Calculated properties

formula & space group & system & method & remark & result \\
\hline
BaSr2CrF8 & P-1 & - & r²SCAN+U & - & magnetisation 0.24 T \\
Ta₂VCo₂Cu & C2/m & - & MACE-MPA-0 (machine-learned potential) & - & formation energy -0.12 eV/atom \\
HgCd₂O₃ & Imm2 & - & r²SCAN & - & absorption of a small sphere in water (400 to 700 nm) 11 μm²/μm³; absorption of a small sphere in water (700 to 1350 nm) 6.7 μm²/μm³ \\
ScZrV₂O₆ & P1 & - & r²SCAN+U shifted to the HSE06 gap & - & refractive index at 589 nm (at 3° from c) 1.19; refractive index at 589 nm (nearly perpendicular to the ac plane) 2.19; refractive index at 589 nm (at 6° from a) 3.59 \\
Sr2NdTaO6 & P21/c & Mg on Nd's site & r²SCAN with HSE06 band edges & 4f levels left out & transition level above valence band (0/-1) 1.13 eV; transition level below conduction band (0/-1) 4.14 eV \\
MoCo₂CuAl₄ & R3̄m & - & r²SCAN & - & volume 12.7 Å³/atom \\
YCrTeO₆ & P3̄1c & - & r²SCAN+U & - & electron density of states mass 1.4 m_e; effective density of conduction states at 300 K 4.3e+19 per cm³; distance to the next conduction band of its spin 0.00 eV; hole mass 4.5 m_e; hole density of states mass 5.6 m_e; effective density of valence states at 300 K 3.3e+20 per cm³ \\
La₆FeGe₂S₁₄ & P3 & - & r²SCAN & - & elastic constant (C15) 1.0 GPa \\
Ga₂AlN₂P & P3m1 & at 15 GPa & GGA-PBEsol & - & volume 12.5 Å³/atom \\
Y₄Hf₃O₁₂ & P1̄ & - & r²SCAN & - & hole mass (at 24° from [1−10]) 5.7 m_e; hole mass (at 12° from [011]) 8.3 m_e; hole mass (at 9° from [110]) 12 m_e \\
Zr5In6 & Immm & - & r²SCAN & - & nearest neighbours (In–In) 2.90 Å; nearest neighbours (Zr–In) 2.96 Å \\
Tm₅As₂O₁₀Cl & C2/m & - & HSE & 4f levels left out & calculated band gap 4.12 eV \\